We ran rVV10 on Ca2Ga2S5 [P-3m1] and found that its ΔHf is -1.4 eV atom⁻¹.

When BaAg2MnO6 [P21/m] is calculated with r2SCAN, the ΔHf is -1.3 eV atom⁻¹.

We ran SevenNet-0 (machine-learned potential) on Ga2BiAsO8 [Cmmm] and found that its ΔHf is -1.3 eV atom⁻¹.

When InAl4N3As2 [R3m] is calculated with vdW-DF2, the ΔHf is -0.6 eV atom⁻¹.

We ran r2SCAN on Nb3BeC [Cmcm] and found that its ΔHf is -0.4 eV atom⁻¹.

We ran r2SCAN+D3(BJ) on Zr2Si (dizirconium silicide) [I4/mmm] and found that its ΔHf is -0.8 eV atom⁻¹. In experiments on Zr2Si (I4/mcm), the formation enthalpy is -210 kJ/mol (298 K).

When PdAu4In [C2/m] is calculated with PBEsol, the ΔHf is -0.2 eV atom⁻¹.

We ran r2SCAN on Zr5In2Si2 [Cmce] and found that its ΔHf is -0.6 eV atom⁻¹.

We ran r2SCAN on LaAuSi [Immm] and found that its ΔHf is -0.9 eV atom⁻¹.

When AuAl8 [I4/mmm] is calculated with MACE-MPA-0 (machine-learned potential), the ΔHf is -0.1 eV atom⁻¹.

When RbPbTbBr6 [P-31c] is calculated with r2SCAN+rVV10, the ΔHf is -1.7 eV atom⁻¹.

We ran r2SCAN on Ag6ZnSi [P-6m2] and found that its ΔHf is 0.1 eV atom⁻¹.